First-principles data

[r²SCAN] Mn2AlC in P6_3/mmc, No. 194: density = 5.47 g/cm³, energy relative to the most stable decomposition products = -6 meV per atom, E_coh = 4.62 eV per atom, total DOS at the Fermi energy = 0.33 per eV per atom
[r2SCAN+rVV10] TaNb2Te5 in Pnma, No. 62: density = 8.04 g/cm³, energy relative to the most stable decomposition products = 10 meV per atom, E_coh = 4.80 eV per atom, total DOS at the Fermi energy = 0.55 per eV per atom
[r²SCAN] TaV5C3 in C2/m: density = 7.52 g/cm³, energy relative to the most stable decomposition products = 109 meV per atom, E_coh = 6.50 eV per atom, total DOS at the Fermi energy = 0.65 per eV per atom
[r2SCAN+rVV10] amorphous In8Sb7Te61Se24 (remark: a learned potential made the glass): density = 5.639 g/cm³, elastic modulus = 21.126 GPa, mean coordination = 2.563, average distance between bonded atoms = 2.769 angstrom, formation energy per atom (E_form) = -0.047 eV per atom
[r²SCAN] Zn2SiO4 in Pnma (remark: elastically unstable): density = 5.02 g/cm³; vs experiment: Zn2SiO4 (willemite, R-3): density 4 g/cm³
[r2SCAN+rVV10] ITZO glass (Sn:In:Zn = 49:29:22) (remark: a learned potential made the glass): density = 6.412 g/cm³, elastic modulus = 108.464 GPa, mean coordination of the cations = 5.457, average distance between bonded atoms = 2.079 angstrom, formation energy per atom (E_form) = -1.723 eV per atom
[r2SCAN+D3(BJ)] ordered SnS1.5Se0.5 in P-3m1, No. 164: density = 4.783 g/cm³, mean distance to the closest neighbouring atom = 2.596 angstrom, cell parameter a = 7.398 angstrom, c lattice constant = 6.043 angstrom, mean distance between the tin site and the 6 closest atoms = 2.605 angstrom
[r²SCAN] Ba3Mo2O9 in R-3c, No. 167: density = 6.01 g/cm³, energy relative to the most stable decomposition products = 7 meV per atom, E_coh = 5.84 eV per atom
[r²SCAN] Ti10FeSb5 in I422, No. 97: density = 6.62 g/cm³, energy relative to the most stable decomposition products = -6 meV per atom, E_coh = 4.54 eV per atom, total DOS at the Fermi energy = 0.74 per eV per atom
[r²SCAN] Sc6MnNi in Imm2, No. 44: density = 3.82 g/cm³, energy relative to the most stable decomposition products = 35 meV per atom, E_coh = 4.13 eV per atom, total DOS at the Fermi energy = 0.95 per eV per atom
[r²SCAN] amorphous Fe58B26Zr11Mo5 (remark: a learned potential made the glass): density = 7.21 g/cm³
[r²SCAN] W2Mn4Si5 in Ibam, No. 72: density = 8.76 g/cm³, energy relative to the most stable decomposition products = 49 meV per atom, E_coh = 5.03 eV per atom, total DOS at the Fermi energy = 0.64 per eV per atom
[r2SCAN+rVV10] WO3(N2O4) in P-1, No. 2: density = 4.12 g/cm³, energy relative to the most stable decomposition products = 25 meV per atom, E_coh = 4.84 eV per atom
[r2SCAN+rVV10] aluminum silicon oxide glass (Al0.67Si0.33O1.665) (remark: a learned potential made the glass): density = 2.84 g/cm³
[r2SCAN+rVV10] hafnium aluminum tantalum oxide glass (Hf0.53Al0.39Ta0.08O1.845) (remark: a learned potential made the glass): density = 7.333 g/cm³, elastic modulus = 152.487 GPa, mean coordination of the cations = 5.698, average distance between bonded atoms = 2.004 angstrom, formation energy per atom (E_form) = -3.481 eV per atom
[r2SCAN+rVV10] HfZrON glass (19.1 at.% Hf, 16.9 at.% Zr, 48 at.% O and 16 at.% N) (remark: a learned potential made the glass): density = 7.769 g/cm³, elastic modulus = 141.787 GPa, mean coordination of the cations = 6.176, average distance between bonded atoms = 2.133 angstrom, formation energy per atom (E_form) = -3.141 eV per atom
[r2SCAN+rVV10] MgB4O7 in Ama2, No. 40: density = 3.28 g/cm³, energy relative to the most stable decomposition products = 13 meV per atom, E_coh = 6.63 eV per atom
[r2SCAN+rVV10] SiAsSe3 in R-3, No. 148: density = 4.37 g/cm³, energy relative to the most stable decomposition products = 66 meV per atom, E_coh = 3.48 eV per atom
[a learned potential] Te-Si-Sb-As glass (12 at.% Si, 10 at.% Sb and 7 at.% As, balance Te): density = 5.253 g/cm³, atomic number density = 28.399 atoms/nm³, mean coordination number ⟨r⟩ = 2.647
[r²SCAN] antifluorite Li2O: density = 2.08 g/cm³, energy relative to the most stable decomposition products = -734 meV per atom, E_coh = 3.98 eV per atom; vs experiment: density 2 g/cm³ (293 K), cohesive energy 279.5 kcal/mol (antifluorite)
[r²SCAN] RhTi3V4S14 in P1, No. 1: density = 3.67 g/cm³, energy relative to the most stable decomposition products = 25 meV per atom, E_coh = 4.84 eV per atom
[r²SCAN] Cu2WO5 in C2/m: density = 6.04 g/cm³, energy relative to the most stable decomposition products = 69 meV per atom, E_coh = 5.22 eV per atom
[r²SCAN] HfW2O6 in Pnma, No. 62: density = 9.90 g/cm³, energy relative to the most stable decomposition products = 118 meV per atom, E_coh = 6.92 eV per atom
[a learned potential] amorphous Al45Si39Mg8Sc8 oxide: density = 2.669 g/cm³, atomic number density = 77.427 atoms/nm³, average cation CN = 4.335
[r2SCAN+U] TbMnO3 in Pnma: density = 7.60 g/cm³, energy relative to the most stable decomposition products = -37 meV per atom
[r2SCAN+rVV10] Hg2GeSiAs4 in I-4, No. 82: density = 6.82 g/cm³, energy relative to the most stable decomposition products = 47 meV per atom, E_coh = 2.84 eV per atom, total DOS at the Fermi energy = 0.00 per eV per atom
[r²SCAN] La6Mg23P in Fm-3m, No. 225: density = 3.03 g/cm³, energy relative to the most stable decomposition products = -14 meV per atom, E_coh = 2.46 eV per atom, total DOS at the Fermi energy = 0.72 per eV per atom
[a learned potential] silicon lanthanum yttrium aluminum oxide glass (Si0.45La0.32Y0.12Al0.11O1.725): density = 4.172 g/cm³, atomic number density = 69.628 atoms/nm³, average cation CN = 5.362
[GGA-PBEsol] SnNi2Se2S in C2/m, No. 12: density = 6.669 g/cm³, mean distance to the closest neighbouring atom = 2.350 angstrom, cell parameter a = 11.86 angstrom, b-axis lattice constant = 7.068 angstrom, c lattice constant = 5.066 angstrom, β (conventional cell) = 91.10 °
[r²SCAN] Sc2ZnS in R-3m, No. 166: density = 4.09 g/cm³, energy relative to the most stable decomposition products = 86 meV per atom, E_coh = 4.30 eV per atom, total DOS at the Fermi energy = 0.52 per eV per atom
[r2SCAN+rVV10] Sb-Te-Se glass (34 at.% Te and 30 at.% Se, balance Sb) (remark: a learned potential made the glass): density = 5.59 g/cm³
[r2SCAN+rVV10] (Al0.69Y0.31)2O3 glass (remark: a learned potential made the glass): density = 3.843 g/cm³, elastic modulus = 118 GPa, mean coordination of the cations = 5.03, average distance between bonded atoms = 2.001 angstrom, formation energy per atom (E_form) = -3.42 eV per atom